Computed values

compound & symmetry & system & theory & remark & result \\
\hline
orthorhombic ordered Ta$_{0.75}$Nb$_{0.25}$C & Fmm2 & cell parameters taken from NbW$_3$C$_4$ & DFT-HSE06 & - & density of states within about 0.2 eV of the Fermi level 0.569 states/eV per atom \\
Cu3BS4 & I-42m & - & DFT-PBEsol & - & density of states within about 0.2 eV of the Fermi level 0.586 states/eV per atom; shear modulus (Hill average) 37.73 GPa; Young's modulus (Hill average) 101.5 GPa; elastic constant C11 138.3 GPa; elastic constant C12 98.25 GPa; elastic constant C13 89.69 GPa \\
SnHg4Se4Te & R3m & - & r²SCAN+rVV10 & doubtful & density of states within about 0.2 eV of the Fermi level 0.238 states/eV per atom \\
cubic CuAl$_3$ & Pm$\bar{3}$m & cell parameters taken from TiAl$_3$ & AM05 & - & density of states within about 0.2 eV of the Fermi level 0.366 states/eV per atom; mean Fermi velocity 12.10 10⁵ m/s \\
tetragonal AuAg$_4$ & I4/m & (110) slab, 4.5 Å slab & WC+SOC & - & density of states within about 0.2 eV of the Fermi level 0.249 states/eV per atom \\
trigonal Ag$_2$SnSTe$_2$ & P3m1 & - & DFT-r2SCAN & - & density of states within about 0.2 eV of the Fermi level 0.597 states/eV per atom \\
Sc2ZrZnN & P4/mmm & - & DFT-HSE06 & - & density of states within about 0.2 eV of the Fermi level 0.299 states/eV per atom \\
Zr2Si & P-62m & - & DFT (LDA) & - & density of states within about 0.2 eV of the Fermi level 0.807 states/eV per atom \\